Calculated properties

Ni₆CuAgGa₄ intermetallic [I4/mmm] / PET-MAD-S 1.6 (machine-learned potential) (remark: doubtful: it relaxed to a cell whose proportions differ from the given one's by over 8%) / unit cell volume 289.6 Å³ / number of formula units Z 2
Mg₃WN₄ (magnesium tungsten nitride) [C2/m] / hybrid DFT (HSE06) / unit cell volume (32 atoms) 385.8 Å³ / volume per atom 12.06 Å³
β-CuCNS [R3m] / MACE-MPA-0 (machine-learned potential) / unit cell volume (hexagonal axes, Z = 3) 215.3 Å³
Ti₃IrH₃ (titanium iridium hydride) [Pm3̄n] / DFT (r2SCAN) / unit cell volume (14 atoms) 138.9 Å³